Compound  Symmetry  Functional  Remark  Frequency of the strongest Raman line [cm⁻¹]
LaAgSeCl₂  Cmcm  r2SCAN+D4  with a line 96% as strong at 189 cm⁻¹  73